First-principles data

With derived from harmonic phonons (r²SCAN, with PBEsol+U's Born charges), we obtain for Li18ZnNi3Mn4C8O24F18 (P3, #143) a C_V per unit volume at 298 K (r²SCAN, harmonic) of 3.26 MJ/(m³·K).